{"formula": "Mn2OF3", "sg": "Pnma", "xc": "r²SCAN+U", "cell volume V [Å³]": 293.3, "number of atoms in the cell": 24}
{"formula": "SrCo₁₂O₁₉", "sg": "P6₃/mmc", "xc": "r2SCAN meta-GGA", "volume of the conventional unit cell (64 atoms) [Å³]": 595.2}
{"formula": "SbScSe₂Te", "sg": "Cm", "xc": "rVV10", "volume of the unit cell [Å³]": 574.9, "number of formula units Z": 4}
{"formula": "Cd₂Zn₃S₃Se₂", "sg": "R3m", "xc": "Stillinger-Weber (force field)", "cell volume V (hexagonal axes) [Å³]": 682.2, "number of formula units Z": 3, "volume per atom [Å³]": 22.74}
{"formula": "MnNiAl₂", "sg": "P4/mmm", "xc": "DFT-LDA", "cell volume V (Z = 1) [Å³]": 47.06}
{"formula": "Al₄NAs₃", "sg": "Pmm2", "xc": "PET-OMAD-S (machine-learned potential)", "unit-cell volume [Å³]": 151.7, "number of formula units Z": 1, "volume per atom [Å³]": 18.97}
{"formula": "HoN (holmium nitride)", "sg": "Fm3̄m", "xc": "HSE06+D3", "cell volume (8 atoms) [Å³]": 110.6}
{"formula": "IrB2", "sg": "C2/m", "xc": "r²SCAN+rVV10", "cell volume (18 atoms) [Å³]": 169.4}
{"formula": "GaB", "sg": "R3m", "xc": "HISS", "volume of the unit cell (hexagonal axes, 12 atoms) [Å³]": 144.3, "volume per atom [Å³]": 12.02}
{"formula": "Lu₂C₃N₆", "sg": "R3̄c", "xc": "MS-PBEl", "remark": "doubtful: the cell isn't fully relaxed", "volume of the conventional unit cell (hexagonal axes) [Å³]": 1028, "number of atoms in the cell": 66}
{"formula": "ZrHfNbN₃", "sg": "P3m1", "xc": "rev-vdW-DF2", "unit cell volume (Z = 1) [Å³]": 68.94}
{"formula": "Ba₂CaGaO", "sg": "P4/mmm", "xc": "AM05", "unit cell volume (5 atoms) [Å³]": 140.7}
{"formula": "MoRuSi", "sg": "P6̄m2", "xc": "DFT (PBEsol)", "unit cell volume [Å³]": 41.18, "number of atoms in the cell": 3}
{"formula": "CaHOF", "sg": "R3m", "xc": "WC", "unit cell volume (hexagonal axes, 12 atoms) [Å³]": 160.7, "volume per atom [Å³]": 13.39}
{"formula": "MnCu₄Al", "sg": "Cmmm", "xc": "r2SCAN meta-GGA", "unit cell volume (Z = 2) [Å³]": 148.4}
{"formula": "CdCo₃Al₂", "sg": "P4/mmm", "xc": "PET-OMat-S (machine-learned potential)", "conventional cell volume [Å³]": 76.63, "number of formula units Z": 1}
{"formula": "Na₂CdSi", "sg": "P6₃/mmc", "xc": "r2SCAN meta-GGA", "cell volume V [Å³]": 198.6, "number of formula units Z": 2}
{"formula": "α-cristobalite silica", "sg": "P4₁2₁2", "xc": "BKS (force field)", "cell volume (Z = 4) [Å³]": 158.0, "volume per atom [Å³]": 13.16}
{"formula": "NaBi", "sg": "P4/mmm", "xc": "PBE+D3", "unit cell volume [Å³]": 55.38, "number of formula units Z": 1}
{"formula": "Sc4IrCuAuIn", "sg": "P2/m", "xc": "DFT (PBEsol)", "conventional cell volume (16 atoms) [Å³]": 293.5, "volume per atom [Å³]": 18.34}
{"formula": "B2 IrAl", "xc": "DFT (PBEsol)", "volume of the unit cell [Å³]": 26.75, "number of atoms in the cell": 2, "volume per atom [Å³]": 13.37}
{"formula": "TaAs₂ (tantalum diarsenide)", "sg": "P6₂22", "xc": "PET-OMat-S (machine-learned potential)", "unit cell volume [Å³]": 153.3, "number of atoms in the cell": 9}
{"formula": "YScAlN₃", "sg": "P3m1", "xc": "DFT (PBEsol)", "cell volume V [Å³]": 67.48, "number of formula units Z": 1, "volume per atom [Å³]": 11.25}
{"formula": "Sn₄ZrGe₃", "sg": "P3m1", "xc": "DFT (PBE)", "cell volume V [Å³]": 250.5, "number of formula units Z": 1}